DFT results

Nd₂Se₃ (neodymium(III) selenide) (space group Pnma, No. 62)
functional: DFT-r2SCAN
remark: 4f moments left out
net moment: 0.00 μB/formula unit

YNi4Cu (space group P63/mmc)
functional: DFT-r2SCAN
magnetic moment per formula unit: 1.03 μB

Sc3Rh4Si4 (space group Immm)
functional: DFT-r2SCAN
total magnetic moment: 0.00 μB per formula unit

lawrencite (ferrous chloride) (space group R3̄m, No. 166)
functional: DFT-PBE
remark: in its own antiferromagnetic order
magnetic moment: 0.00 μB/formula unit

Ga₄P₃SCl (space group Pca2₁, No. 29)
functional: r²SCAN+D4
net moment: 0.00 μB/formula unit

AcYCs₂O₄ (space group P3m1, No. 156)
functional: DFT-PBEsol
magnetic moment: 0.00 μB per formula unit

Co₆Sr₄O₁₃ (space group Fmm2, No. 42)
functional: DFT-r2SCAN
magnetic moment per formula unit: 0.00 μB

Ga₂CaLi₃ (space group Cmcm, No. 63)
functional: DFT-r2SCAN
total spin moment per formula unit: 0.00 μB

Zn₃MgS₄ (space group I4̄2m, No. 121)
functional: r²SCAN+rVV10
magnetic moment: 0.00 μB per formula unit

AlNiZrLi (space group F4̄3m, No. 216)
functional: DFT-PBE
net magnetic moment: 0.00 μB per formula unit

GdF₃ (gadolinium fluoride) (space group P6₃/mmc, No. 194)
functional: PBEsol+U+SOC
net moment per formula unit: 6.96 μB

V₂CaSiO₆ (space group Cc, No. 9)
functional: r²SCAN+U
magnetic moment: 4.0 μB per formula unit